First-principles data

| Compound | Functional | Remark | Vacuum work function of the electrode cleaved from the insulator [eV] | Unrelaxed W$_{ad}$ [J m⁻²] |
|---|---|---|---|---|
| Ir$_{3}$Sb/amorphous HfSiO$_{4}$ gate stack | DFT (r2SCAN) | a learned potential made the glass | 4.559 | 0.290 |
| BaSi3 on amorphous ZrO2 | DFT (r2SCAN) | a learned potential made the glass | 2.386 | 1.526 |